## MoPd$_{3}$ [No. 139]
GGA-PBEsol results
ρ × λ (directional average): 9.725 10⁻¹⁶ Ω m²
resistivity–mean free path product in the basal plane: 7.733 10⁻¹⁶ Ω m²
ρλ along the c-axis: 20.05 10⁻¹⁶ Ω m²
VRH Poisson's ratio: 0.312
aggregate compressional wave velocity V$_{P}$: 5.683 km/s
v$_{t}$ (polycrystal): 2.970 km/s

## AlNbC [R3m]
GGA-PBEsol results
ρ × λ (directional average): 19.44 10⁻¹⁶ Ω m²
resistivity–mean free path product in the basal plane: 17.39 10⁻¹⁶ Ω m²
ρλ along the c-axis: 25.41 10⁻¹⁶ Ω m²
VRH Poisson's ratio: 0.213
aggregate compressional wave velocity V$_{P}$: 7.973 km/s
v$_{t}$ (polycrystal): 4.815 km/s

## AuLi$_{3}$ [No. 225], [001] axis strained uniaxially by -1.5%
r2SCAN meta-GGA results
remark: doubtful: the differences between the cells may be largely numerical noise or rounding
ρ × λ (directional average): 12.30 10⁻¹⁶ Ω m²
resistivity–mean free path product in the basal plane: 12.29 10⁻¹⁶ Ω m²
ρλ along the c-axis: 12.33 10⁻¹⁶ Ω m²

## molybdenum dihydride [No. 139], constrained to the TiH$_{2}$ lattice
GGA-PBEsol results
ρ × λ (directional average): 5.614 10⁻¹⁶ Ω m²
resistivity–mean free path product in the basal plane: 5.291 10⁻¹⁶ Ω m²
ρλ along the c-axis: 6.395 10⁻¹⁶ Ω m²
VRH Poisson's ratio: 0.323
aggregate compressional wave velocity V$_{P}$: 6.648 km/s
v$_{t}$ (polycrystal): 3.402 km/s